Calculated properties

Al2P4Sr3 (No. 15), Al_i | HSE06 hybrid DFT | transition level above valence band (+3/+2) 1.24 eV | transition level below conduction band (+3/+2) 0.73 eV | transition level above valence band (+2/+1) 1.28 eV | transition level below conduction band (+2/+1) 0.69 eV | transition level above valence band (+1/0) 1.58 eV | transition level below conduction band (+1/0) 0.40 eV
GeO4PbSr (No. 19) | r2SCAN meta-GGA | hole mass (along b) 1.9 m_e | hole mass (along c) 2.3 m_e | hole mass (along a) 8.2 m_e
AgAl2CuSe4 (No. 121), Ag_Cu, defect formation energy minimized over growth conditions | r2SCAN with HSE06 band edges | formation energy with Fermi level in mid gap 0.17 eV
Dy3Si2O6Cl5 (C2/m) | r2SCAN meta-GGA | elastic constant (C44) 18.0 GPa | elastic constant (C55) 41.9 GPa | elastic constant (C66) 16.3 GPa | elastic constant (C15) -1.1 GPa | elastic constant (C25) -2.3 GPa | elastic constant (C35) 0.8 GPa
Y2Fe3Co (R-3m) | r2SCAN meta-GGA | magnetisation 0.81 T | spin polarisation at Fermi level -16 %
B4C(010) with an AgInTe2(110) overlayer | r2SCAN+rVV10 with HSE06 band edges | valence offset (film less substrate) 1.22 eV | conduction offset (film less substrate) -1.76 eV
Co4SnU (No. 216) | PET-OMat-S (machine-learned potential) | formation energy -0.13 eV/atom
CsF6FeIn (No. 5) | r2SCAN+U | site moments (Fe) 3.50 μB
CaIrMnP2 (No. 119) | r2SCAN meta-GGA | mean Bader basin volume (Ca) 12.4 Å³ | mean Bader basin volume (Mn) 11.2 Å³ | mean Bader basin volume (Ir) 20.4 Å³ | mean Bader basin volume (P) 17.8 Å³
monoclinic Cu2S3Si, hole transport | r2SCAN + SOC (remark: The undoped crystal's own electrons and holes change the coefficient by 10 μV/K or more up to 10¹⁹ per cm³ at 900 K, and the second set's often at heavier doping and lower temperature too. Those values hang on the gap, and on giving electrons and holes the same relaxation time. r2SCAN usually makes a gap too narrow. HSE06 gives these bands a gap of 1.75 eV) | highest power factor over relaxation time (300 K) 8.2 ×10¹⁰ W/(m K² s) | highest power factor over relaxation time (600 K) 25 ×10¹⁰ W/(m K² s) | highest power factor over relaxation time (900 K) 39 ×10¹⁰ W/(m K² s)
Cu9Pd2Pt (No. 123), uniaxial [100] strain of -2% | r2SCAN meta-GGA | volume 12.4 Å³/atom
CaPPt (No. 187) | r2SCAN meta-GGA | resistivity times mean free path along worst axis 39.6 ×10⁻¹⁶ Ω m²